SrIrPtAl5 (space group Imm2) / r2SCAN meta-GGA / mean Bader charge (Sr): 1.38 e / mean Bader charge (Ir): -4.62 e / mean Bader charge (Pt): -4.18 e / mean Bader charge (Al): 1.48 e
KF (potassium fluoride) (space group P6₃/mmc, #194), (101̄2) surface / r2SCAN meta-GGA / surface energy: 0.4 J/m²
BiInTeS₂ (space group P2₁/m, #11) / r2SCAN+rVV10 / hole mass (at 15° from [10−1]): 0.53 m_e / hole mass (at 6° from [101]): 0.70 m_e / hole mass (along b): 1.2 m_e
Sc3Zr3MnBi2 (space group P-62m) / r2SCAN meta-GGA / computed band gap: 0.0 eV
InCrO₃ (indium chromium oxide) (space group R3̄, #148) / HSE06 hybrid DFT / computed least direct gap: 4.00 eV
MoO₃-II (space group P2₁/m, #11) / r2SCAN and r2SCAN+rVV10 / static permittivity: 16 [measured: MoO3 (Pnma): static permittivity 35 (298 K)]
Sc8MgZr2 (space group C2/m) / r2SCAN meta-GGA / volume: 24 Å³ per atom
HfSn₂Te₆ (hafnium tin telluride) (space group P3̄m1, #164), (0001) biaxial strain, ε = +1% / rVV10 / lowest optical phonon at the zone centre (negative if imaginary): 13.00 cm⁻¹
MgCdTe₂ (magnesium cadmium telluride) (space group P4̄m2, #115), V_{Mg}× / r2SCAN+rVV10 / change of the net moment by a vacancy: 0.00 μB
wurtzite MgO (space group P63mc) / HSE06 hybrid DFT / computed band gap: 5.2 eV [measured: MgO (magnesia, Fm-3m): band gap 7.8 eV]
InS (indium sulfide) (space group Pnnm, #58) / r2SCAN meta-GGA / gap slope with pressure: -287 meV/GPa / computed gap slope with log volume: 5.69 eV / computed least direct gap slope with log volume: 0.88 eV / hydrostatic bulk modulus: 19.8 GPa
Y₄AsTe₃ (space group I4/mmm, #139) / r2SCAN+rVV10 / bulk modulus: 70 GPa
stannite Cu₂CdSiTe₄, (001) biaxial strain, ε = +1.5% / PET-OMAD-S (machine-learned potential) / volume: 28 Å³ per atom
Y₂Sc₄Ga₃C₃ (yttrium scandium gallium carbide) (space group C2/c, #15) / r2SCAN meta-GGA / nearest neighbours (Sc–C): 2.25 Å / nearest neighbours (Y–C): 2.49 Å / nearest neighbours (Ga–Ga): 2.90 Å
intermetallic PrNi₄Cd (3 1 1) (space group F4̄3m, #216), terminated by a half layer of Ni over Cd / r2SCAN meta-GGA / work function: 4.0 eV
C-type Lu₂Si₂O₇(110) deposited on chalcopyrite CuBS₂(101) / r2SCAN+rVV10 / work of separation: 0.919 J/m² / shortest distance across: 1.96 Å / interface dipole: -0.575 eV
Cs₂TaI₆ (cesium tantalum iodide) (space group Fm3̄m, #225) / r2SCAN+rVV10 / magnetisation: 0.031 T
AgInS₂ (silver indium sulfide) (space group Pna2₁, #33), temperature: 600, bands: hse06, carriers: electrons, doping: 19 / strained cells' levels (r2SCAN, without spin-orbit coupling) / electrons' deformation potential: 4.1 eV
Rh₃Sb (rhodium antimonide) (space group I4/mmm, #139) / HSE06 hybrid DFT / computed band gap: 0.0 eV
intermetallic Ca₃Pd₇Zn₂ (space group R3̄m, #166) / r2SCAN meta-GGA / plasma frequency: 3.41 eV / rms Fermi velocity: 4.88 ×10⁵ m/s / resistivity times mean free path: 21.6 ×10⁻¹⁶ Ω m² / lowest plasma frequency: 3.37 eV / highest plasma frequency: 3.43 eV / resistivity times mean free path along best axis: 21.3 ×10⁻¹⁶ Ω m²
C₁₀H₁₆Li₄N₂O₁₀ (space group P1̄, #2), negative charge carriers (e⁻) / HSE06 + spin-orbit coupling (remark: The electrons are so heavy that they may hop rather than move in bands, which the calculation assumes) / Seebeck coefficient at 900 K (doping 1e+18 per cm³): -783 μV/K / Seebeck coefficient at 900 K (doping 1e+19 per cm³): -585 μV/K / Seebeck coefficient at 900 K (doping 1e+20 per cm³): -386 μV/K / Seebeck coefficient at 900 K (doping 1e+21 per cm³): -181 μV/K
Al2CS (space group I-42d), wavelength: 355, thickness: 2000, diameter: 80, bias: 5, gap: HSE06, bands: semilocal / AMSET (on r2SCAN's bands) / mobility of electrons in the photodiode: 393.1 cm²/(V s) / mobility of holes in the photodiode: 65.8 cm²/(V s)
CuP₁₅ (copper phosphide) (space group P1̄, #2), (1 1̄ 0) surface, terminated by P over P, P, 2 P, P and P, from the bulk band edges / r2SCAN+rVV10 / surface ionization energy: 5.6 eV
GaSn₂Sb (gallium tin antimonide) (space group P4̄2₁m, #113) / r2SCAN+rVV10 / energy of formation: -0.1 eV per atom
bct In(101) deposited on hexagonal Ta₂AlC(0001), fit 2 / r2SCAN+rVV10 / work of separation: 3.18 J/m² / shortest distance across: 2.88 Å / contact potential: -1.26 eV
CaPb2RuO6 (space group P21/c), (001) surface / r2SCAN meta-GGA / surface energy: 0.7 J/m²
Cs₂S₃ (cesium sulfide) (space group Cmc2₁, #36), hole-type charge carriers / r2SCAN + spin-orbit coupling (remark: The undoped crystal's own electrons and holes change the coefficient by 10 μV/K or more up to 10¹⁸ per cm³ at 900 K, and the second set's often at heavier doping and lower temperature too. Those values hang on the gap, and on giving electrons and holes the same relaxation time. r2SCAN usually makes a gap too narrow. HSE06 gives these bands a gap of 2.41 eV; The holes are so heavy that they may hop rather than move in bands, which the calculation assumes) / Seebeck coefficient at 900 K (doping 1e+18 per cm³): 776 μV/K / Seebeck coefficient at 900 K (doping 1e+19 per cm³): 588 μV/K / Seebeck coefficient at 900 K (doping 1e+20 per cm³): 389 μV/K / Seebeck coefficient at 900 K (doping 1e+21 per cm³): 186 μV/K
glassy C₄₂Si₅₈ (density 2.481 g/cm³) / r2SCAN+rVV10 (remark: a learned potential made the glass; this method failed its lab check; its conductivities tend to be low) / Allen-Feldman thermal conductivity (100 K): 0.446 W/(m K) / Allen-Feldman thermal conductivity (150 K): 0.677 W/(m K) / Allen-Feldman thermal conductivity (200 K): 0.831 W/(m K) / Allen-Feldman thermal conductivity (250 K): 0.932 W/(m K) / Allen-Feldman thermal conductivity (400 K): 1.08 W/(m K) / Allen-Feldman thermal conductivity (500 K): 1.12 W/(m K)
cubic GeTe (space group Fm-3m) / HSE06 + spin-orbit coupling / undoped Seebeck coefficient (300 K): 219 μV/K / undoped Seebeck coefficient (600 K): 132 μV/K / undoped Seebeck coefficient (900 K): 84 μV/K
AlSb/InAs on GaSb(110) / HSE06 + spin-orbit coupling / electron barrier from the first layer into the second: -1.421 eV / hole barrier from the first layer into the second: 0.241 eV / computed first layer's gap: 1.433 eV / computed second layer's gap: 0.253 eV [measured: the interface of AlSb with InAs: conduction band offset 1.35 eV (AlSb's edge is the higher, InAs Gamma minimum to AlSb X minima), valence band offset 0.13 eV (in size)]
W₃ZrS₈ (tungsten zirconium sulfide) (space group P6̄m2, #187) / BEEF-vdW / volume: 21 Å³ per atom
Cu11V6O26 (space group P-1), (100) surface / r2SCAN+U / surface energy: 0.7 J/m²